At the HSE06 hybrid DFT level, the (Y_{Sn}–F_{O}) defect complex in alpha-SnO in P4/nmm, No. 129 (remark: F_O–Y_Sn(+2) has rearranged away from the named sites; shallow levels aren't counted) shows a highest stable charge of 2 e.

According to AK13, monoclinic Sn3Pb3Se2Te4 in Cm, No. 8 has a computed band gap of 0.97 eV.

According to r2SCAN+U, rhombohedral KCoF6 in R-3m, No. 166 has a field gradient Vzz (K) of -0.085 ×10²¹ V/m², a field gradient's asymmetry (K) of 0.00, a quadrupole coupling size (K) of 0.124 MHz, a highest NQR line (K) of 0.062 MHz, a field gradient Vzz (Co) of -18.2 ×10²¹ V/m² and a field gradient's asymmetry (Co) of 0.00.

According to r2SCAN meta-GGA, monoclinic Y3Au2Al4 in C2/m, No. 12 has an interband ε2 (0.5 eV) of 49, an interband ε2 (0.75 eV) of 38, an interband ε2 (1 eV) of 45, an interband ε2 (1.25 eV) of 35, an interband ε2 (1.5 eV) of 27 and an interband ε2 (2 eV) of 15.

At the r2SCAN meta-GGA level, rocksalt YbS in Fm-3m, No. 225 shows a bulk modulus of 68 GPa. Experiment gives YbS (Fm-3m) a bulk modulus of 74 GPa.

According to r2SCAN+U+rVV10, monoclinic TlFeCl3 in C2/m, No. 12 has a band centre from the valence band top (filled shells, Cl 3p) of -2.55 eV.

According to r2SCAN+U, tetragonal MgV3O4 in I4/mmm, No. 139 has a largest atomic moment of 2.19 μB, a magnetisation of 0.00 T and a lead of parallel spins over the best other order of -273 meV per magnetic atom.

According to WC, the (11-20) face of trigonal Rb2RhF6 in P-3m1, No. 164 (11.8 Å thick film) has a net moment of 0.11 μB per atom.

At the r2SCAN+rVV10 level, monoclinic AgBiCl4 in C2/c, No. 15 shows a band centre from the valence band top (filled shells, Cl 3p) of -2.54 eV.

At the r2SCAN+rVV10 level, a-Si–As–Sb–Te (18 at.% Si, 27 at.% As, 23 at.% Sb and 32 at.% Te) (remark: a learned potential made the glass) shows a density of 5.043 g/cm³, a Young's modulus of 24.815 GPa, a mean coordination of 2.910, a mean bond length of 2.622 Å and a formation energy of 0.052 eV/atom.

At the r2SCAN meta-GGA level, the (101) face of orthorhombic LuAcO3 in Pnma, No. 62 shows a surface energy of 1.40 J/m².

According to r2SCAN with spin–orbit coupling, hole transport in orthorhombic Sr3WN4 in Pmn2_1, No. 31 has a Seebeck coefficient at 600 K (doping 1e+18 per cm³) of 736 μV/K, a Seebeck coefficient at 600 K (doping 1e+19 per cm³) of 538 μV/K, a Seebeck coefficient at 600 K (doping 1e+20 per cm³) of 343 μV/K and a Seebeck coefficient at 600 K (doping 1e+21 per cm³) of 172 μV/K.